Computed values

Within r2SCAN, Pd2TiCa [P4/mmm] is found to have an energy above the ground-state hull of 21 meV atom⁻¹, a cohesive energy per atom of 4.33 eV per atom, a density of states at the Fermi energy of 0.72 per eV per atom, a band-structure Sommerfeld coefficient γ_band of 6.80 mJ/(mol K²) and a mass per unit volume of 6.70 g/cc.
ZnRhZr [P-62m] was studied in r2SCAN, where its energy above the ground-state hull equals 60 meV atom⁻¹, its cohesive energy per atom equals 4.88 eV per atom, its density of states at the Fermi energy equals 0.68 per eV per atom, its band-structure Sommerfeld coefficient γ_band equals 4.83 mJ/(mol K²) and its mass per unit volume equals 8.60 g/cc.
AgTlCs2Cl6 [Fm-3m] was studied in r2SCAN+rVV10, where its energy above the ground-state hull equals 0.0 meV atom⁻¹, its cohesive energy per atom equals 3.05 eV per atom, its density of states at the Fermi energy equals 0.03 per eV per atom, its band-structure Sommerfeld coefficient γ_band equals 0.7 mJ/(mol K²), its mass per unit volume equals 4.52 g/cc and its SOC-corrected formation energy equals -1.545 eV per atom.
Within r2SCAN, Ti3Sc2Si4 [P21/c] is found to have an energy above the ground-state hull of 0.0 meV atom⁻¹, a cohesive energy per atom of 5.40 eV per atom, a density of states at the Fermi energy of 0.70 per eV per atom, a band-structure Sommerfeld coefficient γ_band of 14.85 mJ/(mol K²) and a mass per unit volume of 3.88 g/cc.
Within r2SCAN, Zn2Rh3Zr2 [C2/m] is found to have an energy above the ground-state hull of 76 meV atom⁻¹, a cohesive energy per atom of 5.10 eV per atom, a density of states at the Fermi energy of 0.39 per eV per atom, a band-structure Sommerfeld coefficient γ_band of 6.51 mJ/(mol K²) and a mass per unit volume of 9.04 g/cc.
Within r2SCAN+U, NiRhCm2O6 [P21/c] is found to have an energy above the ground-state hull of 0.0 meV atom⁻¹, a density of states at the Fermi energy of 0.46 per eV per atom, a band-structure Sommerfeld coefficient γ_band of 1.31 ×10⁻⁴ k_B/K per atom, a mass per unit volume of 10.56 g/cc, a total magnetic moment of 15 μB per formula unit and a SOC-corrected formation energy of -2.392 eV per atom.
In4PtPd2Ba [R-3m] was studied in r2SCAN, where its energy above the ground-state hull equals 80 meV atom⁻¹, its cohesive energy per atom equals 3.79 eV per atom, its density of states at the Fermi energy equals 0.35 per eV per atom, its band-structure Sommerfeld coefficient γ_band equals 6.56 mJ/(mol K²), its mass per unit volume equals 8.87 g/cc and its SOC-corrected formation energy equals -0.591 eV per atom.
Ru2TlCsO8 [C2/m] was studied in r2SCAN, where its energy above the ground-state hull equals 69 meV atom⁻¹, its cohesive energy per atom equals 4.20 eV per atom, its density of states at the Fermi energy equals 0.16 per eV per atom, its band-structure Sommerfeld coefficient γ_band equals 4.4 mJ/(mol K²), its mass per unit volume equals 4.67 g/cc and its SOC-corrected formation energy equals -1.011 eV per atom.
Within r2SCAN+rVV10, Np2PaRb3Se6 [C2/m] is found to have an energy above the ground-state hull of 13 meV atom⁻¹, a cohesive energy per atom of 4.66 eV per atom, a density of states at the Fermi energy of 0.45 per eV per atom, a band-structure Sommerfeld coefficient γ_band of 12.7 mJ/(mol K²) and a mass per unit volume of 6.29 g/cc.
BaCuAg [P-6m2] was studied in r2SCAN, where its energy above the ground-state hull equals 54 meV atom⁻¹, its cohesive energy per atom equals 3.06 eV per atom, its density of states at the Fermi energy equals 0.38 per eV per atom, its band-structure Sommerfeld coefficient γ_band equals 2.67 mJ/(mol K²) and its mass per unit volume equals 6.26 g/cc.
Co6Y12Sr [Im-3] was studied in r2SCAN, where its energy above the ground-state hull equals 85 meV atom⁻¹, its cohesive energy per atom equals 4.18 eV per atom, its density of states at the Fermi energy equals 0.59 per eV per atom, its band-structure Sommerfeld coefficient γ_band equals 26.2 mJ/(mol K²) and its mass per unit volume equals 5.06 g/cc.
Within r2SCAN, Zn2AuCu [Pmmn] is found to have an energy above the ground-state hull of 6 meV atom⁻¹, a cohesive energy per atom of 2.73 eV per atom, a density of states at the Fermi energy of 0.26 per eV per atom, a band-structure Sommerfeld coefficient γ_band of 2.44 mJ/(mol K²), a mass per unit volume of 11.52 g/cc and a SOC-corrected formation energy of -0.177 eV per atom.